First-principles data

Formula; Space group; Method; Result
LaEr2In; P4/mmm; PBEsol; "unit-cell volume 119.4 Å³; number of formula units Z 1"
NaAsS2; P21/c; HSE06; "cell volume 388.6 Å³; number of atoms in the cell 16; volume per atom 24.29 Å³"